Simulation summary

| Compound | Space group | Method | Result |
|---|---|---|---|
| SiSe2 | I-42d | hybrid DFT (HSE06) | unit-cell volume 319.2 Å³; number of formula units Z 4 |
| PtTe5 | Cmmm | DFT (PBEsol) | unit-cell volume 343.8 Å³; number of formula units Z 2 |
| Sr2LaTaO6 | C2/m | DFT (PBEsol) | unit-cell volume 299.3 Å³; number of atoms in the cell 20; volume per atom 14.97 Å³ |
| SrO3 | Aea2 | DFT (PBEsol) | unit-cell volume 224.6 Å³; number of formula units Z 4 |
| KLiInCl3 | P2_1/m | r²SCAN+rVV10 | unit-cell volume (Z = 2) 339.8 Å³ |
| V2B2O5 | P21/c | r²SCAN+U | unit-cell volume 362.2 Å³; number of atoms in the cell 36; volume per atom 10.06 Å³ |
| ZrTaAl2 | P4/mmm | DFT (PBE) | unit-cell volume (Z = 1) 71.95 Å³; volume per atom 17.99 Å³ |
| BaTaO3 | Pm-3m | hybrid DFT (HSE06) | unit-cell volume (Z = 1) 67.96 Å³ |
| TiF3 | Pm-3m | MS1 | unit-cell volume 61.27 Å³; number of atoms in the cell 4 |
| Sr5Co2Fe2O11 | Cm | r²SCAN+U | unit-cell volume (Z = 2) 533.6 Å³ |
| Sc3As2 | R-3m | PET-OMAD-S (machine-learned potential) | unit-cell volume (hexagonal axes) 649.2 Å³; number of formula units Z 6 |
| HfV2B6 | P6/mmm | MACE-MPA-0 (machine-learned potential) | unit-cell volume 77.11 Å³; number of atoms in the cell 9; volume per atom 8.567 Å³ |